Compound, Symmetry, Method, Result
UPdCu4, F-43m, r2SCAN0, cell volume (Z = 4) 334.5 Å³
trigonal Nb4C3O2, "P-3m1, trigonal", r2SCAN, cell volume (9 atoms) 106.6 Å³; volume per atom 11.84 Å³
In4Al2PN5, P3m1, r2SCAN, volume of the unit cell (12 atoms) 182.2 Å³; volume per atom 15.18 Å³
delafossite CuScO2, "R-3m, rhombohedral", optPBE-vdW, "cell volume (hexagonal axes, 12 atoms) 157.8 Å³"
Pb4CdS5, I4, PBEsol, unit-cell volume 491.8 Å³; number of formula units Z 2; volume per atom 24.59 Å³
tetragonal PtGa2, "P4/mmm, tetragonal", PBE, unit-cell volume (Z = 1) 52.91 Å³
NbPO5, P4/nmm, SevenNet-0+D3(BJ) (machine-learned potential), unit cell volume 172.9 Å³; number of formula units Z 2
tetragonal ordered Hf0.5Ti0.5O2, "I41md, tetragonal", r2SCAN+D3(BJ)-ATM, unit cell volume 274.2 Å³; number of atoms in the cell 24